Task: estimate the r2SCAN result for Mg₅Au [Cmmm, No. 65].
Answer: shortest Mg–Au distance 2.89 Å and nearest-neighbour Mg–Mg distance 2.98 Å

Q: What does r2SCAN+rVV10 give for Si substituting for Ge (site 4 of 4) in ZrMn6GaGe5 [P-6m2] (1 in 15)?
A: The D(E) averaged from about 0.4 eV below to about 0.4 eV above E_F is 0.428 states/eV per atom, the spin polarization near E_F is -11.57 %, the total spin moment m_s of the cell is 38.42 μ_B and the largest atomic spin magnetic moment is 2.502 μ_B.